According to PBE+D3(BJ), TiMo2ReS8 (Pmm2) has a unit cell volume (12 atoms) of 205.3 Å³.

According to r²SCAN+rVV10, C16H15N2O3P (P-1) has a unit cell volume of 700.8 Å³ and a number of atoms in the cell of 74.

According to DFT (PBEsol), CsBi$_{2}$NbSe$_{6}$ (C2/m) has a unit cell volume of 1298 Å³ and a number of atoms in the cell of 40.

According to revPBE, WC-type molybdenum monophosphide has a unit cell volume of 29.45 Å³, a number of atoms in the cell of 2 and a volume per atom of 14.72 Å³.

According to DFT (PBEsol), Pt$_{2}$Be$_{2}$Si (P$\bar{3}$m1) has a unit cell volume (Z = 1) of 67.10 Å³.

According to PET-MAD-S 1.6 (machine-learned potential), ordered Hg$_{0.75}$Zn$_{0.25}$Se (Amm2) has a unit cell volume of 445.7 Å³ and a number of atoms in the cell of 16.

At the DFT (PBEsol) level, Tl$_{2}$PtIBr$_{5}$ (I4mm) shows a unit cell volume of 548.0 Å³ and a number of formula units Z of 2.

At the DFT (r2SCAN) level, Sr$_{2}$Li$_{2}$CoO$_{2}$S$_{2}$ (I4/mmm) shows a unit cell volume (18 atoms) of 290.6 Å³.

At the rVV10 level, FeCo$_{2}$ (P$\bar{3}$m1) shows a unit cell volume (3 atoms) of 33.99 Å³.

At the DFT (PBEsol) level, Al$_{3}$Ge (Fm$\bar{3}$m) shows a unit cell volume (Z = 4) of 274.2 Å³.

At the hybrid DFT (HSE06) level, TiMnIrRu (P4$_{2}$/mmc) shows a unit cell volume of 113.5 Å³, a number of atoms in the cell of 8 and a volume per atom of 14.19 Å³.

At the hybrid DFT (HSE06) level, Pb$_{2}$HgSn$_{3}$Se$_{6}$ (C2/m) shows a unit cell volume of 676.6 Å³, a number of atoms in the cell of 24 and a volume per atom of 28.19 Å³.

At the DFT (r2SCAN) level, PbMgS$_{2}$ (Pmmn) shows a unit cell volume of 184.5 Å³, a number of atoms in the cell of 8 and a volume per atom of 23.06 Å³.

At the DFT (r2SCAN) level, Ta$_{2}$V$_{3}$Ge (P6$_{3}$/mmc) shows a unit cell volume (12 atoms) of 179.0 Å³.

At the DFT-LDA level, rutile vanadium(IV) oxide (P4$_{2}$/mnm) shows a unit cell volume of 55.97 Å³ and a number of formula units Z of 2.

According to PBE+D3(BJ), GeSc2Se2Te2 (R-3m) has a unit cell volume (hexagonal axes, 21 atoms) of 571.7 Å³.

According to r²SCAN+U+rVV10, Cu2WO4 (I-42d) has a unit cell volume (28 atoms) of 365.4 Å³ and a volume per atom of 13.05 Å³.

At the GFN1-xTB (tight binding) level, h-boron nitride (P6$_{3}$/mmc) shows a unit cell volume (4 atoms) of 37.26 Å³.

According to DFT (PBE), Ag$_{4}$SO (P$\bar{4}$3m) has a unit cell volume (Z = 1) of 133.5 Å³ and a volume per atom of 22.24 Å³.

According to DFT (r2SCAN), Pd$_{2}$Ni$_{3}$In$_{2}$ (C2/m) has a unit cell volume of 201.2 Å³ and a number of atoms in the cell of 14.

At the HISS level, Co$_{3}$Al$_{3}$Si (R$\bar{3}$m) shows a unit cell volume (hexagonal axes) of 255.1 Å³, a number of atoms in the cell of 21 and a volume per atom of 12.15 Å³.

At the DFT (PBEsol) level, BaScSiF (P4/nmm) shows a unit cell volume of 194.0 Å³ and a number of formula units Z of 2.

According to MACE-MPA-0 (machine-learned potential), FeCo2GaC (P4/mmm) has a unit cell volume (Z = 1) of 52.94 Å³.

At the DFT (r2SCAN) level, ThMn$_{2}$Si$_{2}$ (I4/mmm) shows a unit cell volume of 176.7 Å³ and a number of atoms in the cell of 10.

According to DFT (PBEsol), In$_{2}$Al$_{3}$PAs$_{4}$ (Imm2) has a unit cell volume of 486.8 Å³, a number of formula units Z of 2 and a volume per atom of 24.34 Å³.

According to DFT (r2SCAN), TiRhP (F-43m) has a unit cell volume (12 atoms) of 187.6 Å³.

At the DFT (PBEsol) level, SrBiAs (Cmcm) shows a unit cell volume (12 atoms) of 352.4 Å³ and a volume per atom of 29.37 Å³.

According to DFT (r2SCAN), LaLu$_{3}$S$_{4}$TeSe (P1) has a unit cell volume of 288.6 Å³ and a number of atoms in the cell of 10.

At the HISS+SOC level, PbZn$_{3}$Te$_{4}$ (P$\bar{4}$3m) shows a unit cell volume (8 atoms) of 262.4 Å³ and a volume per atom of 32.80 Å³.

According to DFT (r2SCAN), CrSbS$_{2}$ (R$\bar{3}$m) has a unit cell volume (hexagonal axes) of 252.0 Å³ and a number of formula units Z of 3.

According to PET-OMat-S (machine-learned potential), LaPd$_{2}$Pt$_{3}$ (Cmmm) has a unit cell volume (Z = 2) of 226.9 Å³ and a volume per atom of 18.91 Å³.

According to PET-OMAD-S (machine-learned potential), Cd$_{4}$Sn$_{2}$S$_{3}$Te$_{3}$ (P3m1) has a unit cell volume of 291.5 Å³ and a number of formula units Z of 1.